Compound; Symmetry; Theory; Result
LaNi2AsN; Cmcm; r²SCAN; "conventional cell volume (Z = 4) 291.4 Å³; volume per atom 14.57 Å³"
Ti2Ru2IrRhAl2; I4mm; PBEsol; conventional cell volume (Z = 2) 220.4 Å³
KCN; Pnma; LDA; "conventional cell volume 422.0 Å³; number of formula units Z 4; volume per atom 35.16 Å³"
ilmenite-type silver antimonate; -; r²SCAN; "conventional cell volume (hexagonal axes) 414.0 Å³; number of atoms in the cell 30; volume per atom 13.80 Å³"
Ti3V2Co3; Immm; r²SCAN; conventional cell volume (Z = 2) 213.2 Å³
NbV3Si3Ge; Pm; PBE; conventional cell volume (8 atoms) 115.2 Å³
W2Ta2S5Te3; P3m1; rev-vdW-DF2; "conventional cell volume 255.2 Å³; number of formula units Z 1"
ZrVAs; I4/mmm; r²SCAN; "conventional cell volume (12 atoms) 201.8 Å³; volume per atom 16.82 Å³"
FeSc3O6; C2/c; r2SCAN+U; "conventional cell volume 923.2 Å³; number of atoms in the cell 80"
SnGe11; P3m1; PET-OMAD-S (machine-learned potential); "conventional cell volume 285.0 Å³; number of formula units Z 1"
CrBi2SnO6; R3; SevenNet-0 (machine-learned potential); "conventional cell volume (hexagonal axes) 420.7 Å³; number of formula units Z 3"
ordered Al0.5Ga0.5P; P-4m2; LDA; "conventional cell volume 80.14 Å³; number of atoms in the cell 4"
HfRe3CoIr3; P-6m2; r²SCAN; "conventional cell volume (Z = 1) 117.3 Å³; volume per atom 14.66 Å³"
Ga2AlN3; P3m1; PET-OMAD-S (machine-learned potential); conventional cell volume (Z = 1) 66.51 Å³
Mg3Al3N5; R3m; HSE06; conventional cell volume (hexagonal axes, Z = 3) 367.6 Å³
PtAu; Pmma; LDA; conventional cell volume (4 atoms) 63.36 Å³
CoCu; C2/m; MEAM (force field); conventional cell volume (Z = 4) 93.10 Å³
Li5TaO5; C2/m; r²SCAN; "conventional cell volume 212.7 Å³; number of formula units Z 2"
TiMo; Pm-3m; EAM (force field); "conventional cell volume 32.75 Å³; number of formula units Z 1"
MnCr3Pt12; Im-3m; LDA; conventional cell volume (Z = 2) 451.3 Å³
Y2Pd4AlGa3; Amm2; MACE-MPA-0 (machine-learned potential); "conventional cell volume 375.9 Å³; number of formula units Z 2; volume per atom 18.79 Å³"
AuCu3-type ScIn3; Pm-3m; CHGNet 0.3.0 (machine-learned potential); "conventional cell volume 95.65 Å³; number of atoms in the cell 4; volume per atom 23.91 Å³"
TaCr2; I41/amd; r²SCAN; "conventional cell volume (12 atoms) 163.1 Å³; volume per atom 13.59 Å³"
HfSSe; C2/m; PBE+D3(BJ); "conventional cell volume 277.5 Å³; number of formula units Z 4"